Simulation summary

According to r2SCAN meta-GGA, YAg$_{6}$Ga$_{2}$ intermetallic in P4/mmm, No. 123 has a ρλ figure of merit along the worst transport axis of 12.9 ×10⁻¹⁶ Ω m².

According to r2SCAN+rVV10, Ag1 Ge1 In1 Se4 in I$\bar{4}$, No. 82 has a density of 5.57 g/cm³, a signed distance to the hull of all other phases (positive above) of -17 meV atom⁻¹ and a cohesive energy per atom of 3.38 eV per atom.

At the r2SCAN+rVV10 with HSE06 band edges level, CuInSe$_{2}$(101) covered by InVO$_{4}$(010) shows a valence band offset of the film with respect to the substrate of -3.31 eV and a conduction band offset of the film with respect to the substrate of 0.594 eV.

According to MACE-MPA-0 (machine-learned potential), strontium manganese zinc phosphide (SrMnZnP) in P4/nmm, No. 129 has a volume of 20.1 Å³ per atom.

At the OFR2 level, a Ge$_\text{C}$ center (site 2 of 8) in C8 Si7 W1 in Pm, No. 6 (1 out of 16) (remark: doubtful: it includes the strain energy of another functional's geometry) shows a ΔE$_{sub}$ of 3.81 eV.

At the r2SCAN meta-GGA level, Ag1 S1 Se1 in P2/m, No. 10 shows an EFG V$_{zz}$ (Se) of 38.4 ×10²¹ V/m², an EFG asymmetry parameter η at the Se site of 0.18, an EFG V$_{zz}$ (S) of 18.0 ×10²¹ V/m², an EFG asymmetry parameter η at the S site of 0.10, a S quadrupolar coupling constant C$_{Q}$ (absolute value) of 30.1 MHz and a S NQR frequency ν$_{NQR}$ (highest line) of 15.1 MHz.

According to r2SCAN meta-GGA, Ba$_{2}$N (dibarium nitride) in R$\bar{3}$m, No. 166 has a density of 4.49 g/cm³, a signed distance to the hull of all other phases (positive above) of -17 meV atom⁻¹, a cohesive energy per atom of 3.54 eV per atom and a DOS at the Fermi level of 0.59 per eV per atom.

According to EAM (force field), TaMo$_{5}$ intermetallic in P2/m, No. 10 (-2% [100] uniaxial strain) (remark: without LO-TO splitting) has an ω$_{max}$(Γ) of 273 cm^-1.

At the HSE06 hybrid DFT level, Ag2 F2 Se1 Sr2 Te1 in P4mm, No. 99 shows a calculated minimum direct band gap of 1.93 eV, a calculated fundamental gap including spin–orbit effects of 1.73 eV and a calculated min. direct gap (incl. SOC) of 1.73 eV.

At the HSE06 hybrid DFT level, a random solid solution of Y$_{1.5}$Sc$_{0.5}$Si$_{2}$O$_{7}$ in C2/m, No. 12 shows a calculated band-gap energy of 6.53 eV.

At the r2SCAN+rVV10 level, GaAs(110) on HgCdO$_{2}$(11$\bar{1}$) shows a work of separation of 0.78 J/m2, a shortest film–substrate distance of 1.82 Å and an interface dipole of 0.37 eV.

At the r2SCAN meta-GGA level, gamma-triphosphorus pentanitride in Imm2, No. 44 (remark: signs depend on the cell's orientation) shows an electronic contribution to the electro-optic coefficient r33 of 1.16 pm/V, an electronic contribution to the electro-optic coefficient r23 of 0.63 pm/V, an electronic contribution to the electro-optic coefficient r42 of 0.68 pm/V, an electronic contribution to the electro-optic coefficient r51 of -0.33 pm/V and an electronic contribution to the electro-optic coefficient r13 of -0.27 pm/V.